With r2SCAN, we obtain for Cs2Pu3RuO12 in C2/m, no. 12 a calculated minimum vertical gap between the valence and conduction bands of 0.27 eV.

Calculations on SrLa2O4 in Fd-3m with HSE06 yield a calculated minimum vertical gap between the valence and conduction bands of 5.16 eV, a calculated E_g (with SOC) of 5.13 eV, a volumetric mass density of 5.23 g/cm^3 and an E_hull (compound itself excluded from the hull) of 61 meV/atom.